[HISS] tetragonal Al₂BaTe₄ (101) in P4/nbm, t_film = 5.2 Å: surface electron affinity = 2.75 eV
[DFT-r2SCAN] ThPtSn in F-43m, (111) surface, ending in Sn over Pt, from the bulk band edges: surface electron affinity = 3.88 eV
[r²SCAN+D4] CdZn3Te4 in Cm, (010) surface, 10.9 Å film: surface electron affinity = 3.44 eV
[DFT-HSE06] tetragonal ordered In₀.₅Ga₀.₅N (001) in I4̄2d, terminated by a half-occupied layer of N over InGa, from the bulk band edges: surface electron affinity = 5.03 eV
[DFT-HSE06] cubic BaCl2 in Fm-3m, (331) surface, ending in Cl over Ba, from the bulk band edges: surface electron affinity = 0.72 eV
[DFT-HSE06] monoclinic MgSe₃Zn₂ (010) in Cc, terminated by MgZnSe₂ over MgZnSe₂, from the bulk band edges: surface electron affinity = 3.62 eV
[DFT-HSE06] monoclinic O₄PdSe (111̄) in C2/c, terminated by O (out of SeO₂) over SeO (out of SeO₂) and O, from the bulk band edges: surface electron affinity = 4.89 eV
[DFT-HSE06] orthorhombic CuKS₄Tb₂ (011) in Cmcm, terminated by Cu over S and S, from the bulk band edges (remark: 4f levels left out): surface electron affinity = 3.73 eV
[PBEsol+D3(BJ)] monoclinic AsSb₂Se₂ in C2/m, atomically thin sheet, 2L: surface electron affinity = 3.74 eV
[DFT-HSE06] monoclinic ordered Ba₀.₅Sr₀.₅O₂ (001) in C2/m, terminated by SrO₂ over O, from the bulk band edges: surface electron affinity = -0.31 eV
[DFT-r2SCAN] orthorhombic Cl₃NNd₂ (100) in Pbcn, terminated by Cl over Nd, from the bulk band edges (remark: 4f levels left out): surface electron affinity = 3.11 eV